Simulation summary

MACE-MPA-0 (machine-learned potential) run on In3Al2B3P8 (space group #16) finished: conventional cell volume (16 atoms) = 302.9 Å³
SevenNet-l3i5 (machine-learned potential) run on NaO3I (space group #198) finished: unit-cell volume = 328.4 Å³, number of atoms in the cell = 20, volume per atom = 16.42 Å³
PET-OMat-S (machine-learned potential) run on CuPt-ordered In0.5Ga0.5As finished: volume of the unit cell (hexagonal axes) = 321.3 Å³, number of atoms in the cell = 12, volume per atom = 26.78 Å³
LDA run on V2Sn (space group #63) finished: unit cell volume (Z = 4) = 179.6 Å³
PBEsol run on Ca2Ir2Ag (space group #71) finished: unit cell volume = 208.3 Å³, number of formula units Z = 2
revPBE+D3(BJ) run on ordered MgSi0.5Ge0.5O3 (space group #146) (remark: doubtful: the cell isn't fully relaxed) finished: unit cell volume (hexagonal axes, 30 atoms) = 281.7 Å³
r2SCAN run on SrTh(BO3)2 (space group #148) finished: cell volume V (hexagonal axes) = 415.5 Å³, number of atoms in the cell = 30
r2SCAN+U run on LiMn2F7 (space group #15) finished: unit cell volume = 457.2 Å³, number of formula units Z = 4
GAM run on TiSb2Rh9 (space group #164) finished: unit cell volume (12 atoms) = 180.0 Å³
r2SCAN run on Cs2Ag2TiTe4 (space group #132) finished: volume of the unit cell = 657.0 Å³, number of atoms in the cell = 18, volume per atom = 36.50 Å³
r2SCAN+rVV10 run on CsAlTa8SiTe8 (space group P4) finished: unit-cell volume = 514.3 Å³, number of formula units Z = 1
r2SCAN run on Cs18Cu5O6Te6 (space group #1) finished: unit cell volume = 1438 Å³, number of atoms in the cell = 35
r2SCAN+rVV10 run on MgScInCl6 (space group #163) finished: cell volume = 495.9 Å³, number of formula units Z = 2
PBE run on WMoO4 (space group P2/c) finished: volume of the unit cell = 133.5 Å³, number of formula units Z = 2
r2SCAN run on Ba8NiNb7O28 (space group #8) finished: unit-cell volume = 1778 Å³, number of atoms in the cell = 88
r2SCAN+rVV10 run on CuMg2AlSe4 (space group #31) finished: unit-cell volume (16 atoms) = 378.9 Å³
EAM (force field) run on Fe2Co3 (space group #139) finished: volume of the unit cell (Z = 2) = 113.0 Å³, volume per atom = 11.30 Å³
r2SCAN run on hexagonal BiPO4 (space group P3121) finished: cell volume V (18 atoms) = 275.0 Å³
MACE-MPA-0 (machine-learned potential) run on KCu3MnS4 (space group #215) finished: cell volume V = 190.9 Å³, number of formula units Z = 1
PBEsol run on Hg4BeSeTe4 (space group R3m) finished: unit cell volume (hexagonal axes) = 924.3 Å³, number of formula units Z = 3
r2SCAN run on chalcopyrite CdSnP2 finished: unit cell volume = 408.2 Å³, number of atoms in the cell = 16
vdW-DF3-opt1 run on La2CdO2 (space group I4/mmm) finished: unit-cell volume (10 atoms) = 222.2 Å³
PBE run on InN finished: cell volume V (Z = 2) = 65.31 Å³, volume per atom = 16.33 Å³
LDA run on Bi2Te3 (space group #166) finished: conventional cell volume (hexagonal axes, 15 atoms) = 497.7 Å³